First-principles data

rVV10 predicts that trigonal ZrHf2S2Se4 [P3m1] has a ΔEf of -1.42 eV per atom. r²SCAN+rVV10 predicts that a self-trapped hole in hexagonal PtO2 [P63mc] (remark: no self-trapped carrier was found) has an EST of 0.00 eV. HSE12s predicts that a Pd_As center in cubic Cu3AsS4 [P-43m] (1/4 substitution) has a DOS within ~0.4 eV of EF of 0.226 states/eV per atom. GFN1-xTB (tight binding) gives trigonal Al3PAs2 [P3m1] (remark: without LO-TO splitting) a highest Γ-point phonon frequency of 408 cm-1. rSCAN predicts that tetragonal NbAsO5 [P4/nmm] (remark: doubtful) has a harmonic average of the effective mass of holes over crystal directions of 2.289 m_0. HSE gives rhombohedral Cs4PbMg3F12 [R-3m] a calculated bandgap of 6.72 eV. r²SCAN+rVV10 predicts that the (0001) surface of Sb2Te2S [R-3m] has a surface ionisation energy of 5.02 eV. r²SCAN+rVV10 gives Ba2ScSb2 [Ibam] an average volume per atom of 38.1 Å3/atom. r²SCAN with HSE06 band edges gives a Se_i center in monoclinic Cu2SiSe3 [Cc] (remark: further charges may be stable) a (−2/0) defect level above the top of the valence band of 1.20 eV and a (−2/0) defect level below the bottom of the conduction band of 0.19 eV. HSE06 + spin-orbit coupling gives electrons in triclinic Cd(CH4N2S)2(SCN)2 [P-1] a maximum power factor divided by relaxation time at room temperature of 11 ×10¹⁰ W/(m K² s), a maximum power factor divided by relaxation time at 600 K of 15 ×10¹⁰ W/(m K² s) and a maximum power factor divided by relaxation time at 900 K of 15 ×10¹⁰ W/(m K² s). r²SCAN+rVV10 predicts that monoclinic Tl2B2Se7 [C2/c] has an elastic constant C44 of 12.6 GPa, an elastic constant C55 of 19.3 GPa, an elastic constant C66 of 4.6 GPa, an elastic constant C15 of 16.7 GPa, an elastic constant C25 of 0.9 GPa and an elastic constant C35 of 8.4 GPa. r²SCAN gives tetragonal Mg2TiRh3 [P4/mmm] a ΔEf of -0.73 eV per atom.